Formula  Functional  Minimum interfacial distance [Å]  Interface dipole potential step ΔV [eV]
hexagonal Yb<sub>3</sub>Si<sub>5</sub>(10-10)/cubic FeSi(100) interface  r²SCAN+rVV10  2.21  -0.428